Simulation summary

Pt<sub>2</sub>Bi<sub>3</sub>Te [P3m1] was studied in r²SCAN, where its volume of the conventional unit cell equals 163.0 Å³ and its number of atoms in the cell equals 6.
Within r2SCAN+U, La<sub>6</sub>Zn<sub>4</sub>O<sub>13</sub> [P1] is found to have a cell volume V of 324.1 Å³ and a number of formula units Z of 1.
Within r²SCAN, inverse spinel magnesium gallate [P4<sub>1</sub>22] is found to have a conventional cell volume of 282.8 Å³ and a number of formula units Z of 4.
Ba<sub>3</sub>Ca [Fm-3m] was studied in HSE, where its volume of the unit cell equals 968.1 Å³, its number of formula units Z equals 4 and its volume per atom equals 60.51 Å³.
Within r²SCAN, SnGeBi<sub>2</sub>Se<sub>5</sub> [Cm] is found to have a cell volume V of 529.8 Å³, a number of atoms in the cell of 18 and a volume per atom of 29.43 Å³.
Within rVV10, Mo<sub>3</sub>ZrSe<sub>8</sub> [P-3m1] is found to have a cell volume (12 atoms) of 267.1 Å³.
Within MACE-MPA-0 (machine-learned potential), PdPt<sub>3</sub>Ge<sub>2</sub>Si<sub>2</sub> [Pm] is found to have a cell volume (8 atoms) of 127.1 Å³ and a volume per atom of 15.89 Å³.
Within r²SCAN, ZrTa<sub>2</sub>C<sub>2</sub> [Cm] is found to have a cell volume V (30 atoms) of 405.3 Å³.